{"compound": "Zr2TaN3", "space_group": "Immm", "method": "DFT (r2SCAN)", "conventional cell volume (12 atoms) [Å³]": 138.2, "volume per atom [Å³]": 11.52}
{"compound": "K2PbW2O8", "space_group": "#166", "method": "DFT-PBEsol", "conventional cell volume (hexagonal axes, 39 atoms) [Å³]": 655.7}
{"compound": "Ca3Ag2In", "space_group": "P4/mmm", "method": "DFT (r2SCAN)", "conventional cell volume (Z = 1) [Å³]": 156.5, "volume per atom [Å³]": 26.09}
{"compound": "SnTiMoS6", "space_group": "#156", "method": "r²SCAN+rVV10", "conventional cell volume (9 atoms) [Å³]": 180.4, "volume per atom [Å³]": 20.05}